Simulation summary

VTa2C2 (space group R-3m)
functional: r2SCAN
nearest-neighbour bond length d(Ta–C): 2.14 Å
nearest-neighbour bond length d(V–C): 2.14 Å

Sr2RhTiO6 (space group Fm-3m)
functional: r2SCAN
nearest-neighbour bond length d(Ti–O): 1.94 Å
nearest-neighbour bond length d(Rh–O): 1.97 Å
nearest-neighbour bond length d(Sr–O): 2.76 Å

Al2Zn2MgBa (space group P-3m1)
functional: r2SCAN
nearest-neighbour bond length d(Zn–Al): 2.58 Å
nearest-neighbour bond length d(Mg–Zn): 2.96 Å
nearest-neighbour bond length d(Ba–Al): 3.58 Å

Zn2NBr (space group Pna21)
functional: r2SCAN
nearest-neighbour bond length d(Zn–N): 1.87 Å
nearest-neighbour bond length d(Zn–Br): 2.60 Å

Ba2Rh4BiSb3 (space group P-4m2)
functional: r2SCAN
nearest-neighbour bond length d(Rh–Sb): 2.68 Å
nearest-neighbour bond length d(Rh–Bi): 2.72 Å
nearest-neighbour bond length d(Ba–Rh): 3.52 Å

AuCr2HS4 (space group P-6m2)
functional: r2SCAN
nearest-neighbour bond length d(H–S): 1.63 Å
nearest-neighbour bond length d(Au–S): 2.30 Å
nearest-neighbour bond length d(Cr–S): 2.40 Å

RaTc2P2 (space group I4/mmm)
functional: r2SCAN
nearest-neighbour bond length d(Tc–P): 2.36 Å
nearest-neighbour bond length d(Ra–P): 3.50 Å

Rh6ZrY5 (space group Immm)
functional: r2SCAN
nearest-neighbour bond length d(Zr–Rh): 2.82 Å
nearest-neighbour bond length d(Y–Rh): 2.89 Å

VNiCa2O6 (space group P2_1/m)
functional: r²SCAN+U
nearest-neighbour bond length d(V–O): 1.85 Å
nearest-neighbour bond length d(Ni–O): 1.91 Å
nearest-neighbour bond length d(Ca–O): 2.29 Å

MnIr2 (space group Pnma)
functional: r2SCAN
Ir–Ir nearest-neighbor distance: 2.66 Å
nearest-neighbour bond length d(Mn–Ir): 2.66 Å

Zn3In5 (space group P-1)
functional: r2SCAN
Zn–Zn nearest-neighbor distance: 2.51 Å
nearest-neighbour bond length d(Zn–In): 2.77 Å

Ag5YbRa2S6 (space group C2/m)
functional: r2SCAN
nearest-neighbour bond length d(Ag–S): 2.40 Å
nearest-neighbour bond length d(Yb–S): 2.80 Å
nearest-neighbour bond length d(Ra–S): 3.25 Å

C10H28Cl4P4Si (space group P-1)
functional: r²SCAN+rVV10
nearest-neighbour bond length d(C–H): 1.09 Å
nearest-neighbour bond length d(C–P): 1.80 Å
nearest-neighbour bond length d(Si–Cl): 2.23 Å

C14H8Br6 (space group P-1)
functional: r²SCAN+rVV10
nearest-neighbour bond length d(C–H): 1.08 Å
C–C nearest-neighbor distance: 1.37 Å
nearest-neighbour bond length d(C–Br): 1.89 Å

AgFr4Br3 (space group Cmmm)
functional: r²SCAN+rVV10
nearest-neighbour bond length d(Fr–Br): 3.67 Å
nearest-neighbour bond length d(Fr–Ag): 3.73 Å

Ga4Pt3Sr2Ge (space group P-4m2)
functional: r2SCAN
nearest-neighbour bond length d(Pt–Ga): 2.51 Å
nearest-neighbour bond length d(Ga–Ge): 2.61 Å
nearest-neighbour bond length d(Sr–Ga): 3.32 Å

MnZnCs2Cl6 (space group Fm-3m)
functional: r²SCAN+U+rVV10
nearest-neighbour bond length d(Zn–Cl): 2.48 Å
nearest-neighbour bond length d(Mn–Cl): 2.55 Å
nearest-neighbour bond length d(Cs–Cl): 3.56 Å

ZrAgKSe3 (space group P2_1/m)
functional: r²SCAN+rVV10
nearest-neighbour bond length d(Ag–Se): 2.59 Å
nearest-neighbour bond length d(Zr–Se): 2.65 Å
nearest-neighbour bond length d(K–Se): 3.26 Å

GaScMgCl6 (space group P-31c)
functional: r²SCAN+rVV10
nearest-neighbour bond length d(Sc–Cl): 2.49 Å
nearest-neighbour bond length d(Mg–Cl): 2.50 Å
nearest-neighbour bond length d(Ga–Cl): 2.96 Å

Ga3Pt3Ni2 (space group P6_3/mcm)
functional: r2SCAN
Ni–Ni nearest-neighbor distance: 2.48 Å
nearest-neighbour bond length d(Ni–Ga): 2.50 Å
nearest-neighbour bond length d(Pt–Ga): 2.51 Å

SbO2 (space group Pna21)
functional: r2SCAN
nearest-neighbour bond length d(Sb–O): 1.95 Å

CuLuO3 (space group Pnma)
functional: r2SCAN
nearest-neighbour bond length d(Cu–O): 1.83 Å
nearest-neighbour bond length d(Lu–O): 2.24 Å

BiCs3F (space group P2_1/c)
functional: r²SCAN+rVV10
nearest-neighbour bond length d(Cs–F): 2.84 Å
Bi–Bi nearest-neighbor distance: 3.10 Å

YPt2Cu3 (space group P6/mmm)
functional: r2SCAN
Cu–Cu nearest-neighbor distance: 2.55 Å
nearest-neighbour bond length d(Pt–Cu): 2.59 Å
nearest-neighbour bond length d(Y–Pt): 2.94 Å

AlFrS2 (space group C2/c)
functional: r²SCAN+rVV10
nearest-neighbour bond length d(Al–S): 2.25 Å
nearest-neighbour bond length d(Fr–S): 3.69 Å

MgY5 (space group C2/m)
functional: r2SCAN
nearest-neighbour bond length d(Y–Mg): 3.19 Å

C14H17NO2 (space group P2_1)
functional: r²SCAN+rVV10
nearest-neighbour bond length d(H–O): 0.98 Å
nearest-neighbour bond length d(C–H): 1.08 Å
nearest-neighbour bond length d(C–O): 1.24 Å
nearest-neighbour bond length d(C–N): 1.35 Å
C–C nearest-neighbor distance: 1.39 Å

Ti2Pd4Zn3 (space group C2/m)
functional: r2SCAN
Zn–Zn nearest-neighbor distance: 2.58 Å
nearest-neighbour bond length d(Pd–Zn): 2.66 Å
nearest-neighbour bond length d(Ti–Pd): 2.66 Å

VO2F (vanadium dioxide fluoride) (space group P3_1)
functional: r2SCAN
nearest-neighbour bond length d(V–O): 1.62 Å
nearest-neighbour bond length d(V–F): 1.85 Å

SnPd6Fe (space group P4/mmm)
functional: r2SCAN
nearest-neighbour bond length d(Fe–Pd): 2.72 Å
Pd–Pd nearest-neighbor distance: 2.72 Å
nearest-neighbour bond length d(Pd–Sn): 2.79 Å

C18H15Br2NO2 (space group Pc)
functional: r²SCAN+rVV10
nearest-neighbour bond length d(H–N): 1.02 Å
nearest-neighbour bond length d(C–H): 1.08 Å
nearest-neighbour bond length d(C–O): 1.24 Å
C–C nearest-neighbor distance: 1.36 Å
nearest-neighbour bond length d(C–Br): 1.90 Å

Au8Nb (space group I4/mmm)
functional: r2SCAN
nearest-neighbour bond length d(Nb–Au): 2.85 Å
Au–Au nearest-neighbor distance: 2.86 Å